orthorhombic La3InO6(010) surface (space group #36), top layer 2 O, then O and 3 La / DFT (r2SCAN) / Δz of surface O (positive away from the slab center): -0.29 angstrom
tetragonal AlHfZn (space group #107) / DFT (LDA) / mean atomic volume: 16.2 Å3/atom
cubic NiCo3 (space group #221), same cell size and shape as MoCo3 / DFT (LDA) / minimum optical phonon frequency ω_min at the Γ point (imaginary modes negative): 153.3 cm⁻¹
rhombohedral Na2Li2CaBi2 (space group #166) / DFT (r2SCAN) / c13: 15.04 GPa / c33: 40.39 GPa / c44: 18.35 GPa / isotropic Poisson ratio (VRH): 0.203 / polycrystalline longitudinal elastic wave velocity vl: 3.386 km/s / polycrystalline shear wave velocity: 2.066 km/s
triclinic Ba3Bi2RuO9 (space group #2) / DFT (r2SCAN) / D_calc: 7.59 g cm⁻³
tetragonal Ta2NbGa (space group #123) / DFT (r2SCAN) / Nb NQCC (absolute value): 37.1 MHz / highest Nb NQR frequency: 6.18 MHz / electric field gradient Vzz at Ga: 2.04 ×10²¹ V/m² / EFG asymmetry parameter η at the Ga site: 0.00 / Ga NQCC (absolute value): 8.43 MHz / highest Ga NQR frequency: 4.21 MHz
film of cubic BaO(100) on tetragonal CaHBr(001) / r2SCAN+rVV10 with HSE06 band edges / valence band offset (BaO relative to CaHBr): 3.49 eV / conduction band offset (BaO relative to CaHBr): 1.56 eV
Li3Zr4Ni4In3Pb (space group R3m), temperature: 300 / Boltzmann equation in PET-OMat, on a structure that the potential relaxed and DFT didn't / fractional contribution of the wave-like channel to κph at room temperature from the BTE using a machine-learning potential (MLP): 3.09 % / τ_4ph⁻¹/τ_tot⁻¹ for heat-carrying phonons at room temperature (machine-learned potential, Boltzmann equation): 5.5 % / phonon mean free path at which the normalized cumulative κL reaches 0.5 (BTE with an MLFF, T = 300 K): 45.9 nm / aa component of the lattice thermal conductivity tensor at room temperature (phonon Boltzmann equation, ML interatomic potential): 5.21 W m⁻¹ K⁻¹ / lattice thermal conductivity κb at room temperature from BTE calculations with an ML potential: 5.21 W m⁻¹ K⁻¹ / lattice thermal conductivity along [001] at room temperature obtained by solving the BTE with MLIP force constants: 5.26 W m⁻¹ K⁻¹